triclinic C3H8Cl5N2NaO2Os [P-1, triclinic] was studied in r²SCAN+rVV10, where its elastic modulus c24 equals 1.0 GPa, its elastic modulus c25 equals -1.3 GPa, its elastic modulus c26 equals -1.9 GPa, its elastic modulus c34 equals -0.1 GPa, its elastic modulus c35 equals -6.1 GPa and its elastic modulus c36 equals -1.1 GPa.
Within r²SCAN, monoclinic Pd2Ba5 [C2/c, monoclinic] (remark: elastically unstable) is found to have an elastic modulus c44 of 9.9 GPa, an elastic modulus c55 of 9.6 GPa, an elastic modulus c66 of -4.2 GPa, an elastic modulus c15 of -0.5 GPa, an elastic modulus c25 of -2.1 GPa and an elastic modulus c35 of -3.0 GPa.
Within r²SCAN+rVV10, orthorhombic Bi3CaSr [Pnna, orthorhombic] is found to have an elastic modulus c44 of 28.2 GPa, an elastic modulus c55 of 16.4 GPa and an elastic modulus c66 of 23.2 GPa.
Au2SnF8 [P-1] was studied in r²SCAN+rVV10, where its elastic modulus c44 equals 21.5 GPa, its elastic modulus c55 equals 29.0 GPa, its elastic modulus c66 equals 13.1 GPa, its elastic modulus c14 equals 10.9 GPa, its elastic modulus c15 equals 4.4 GPa and its elastic modulus c16 equals 10.9 GPa.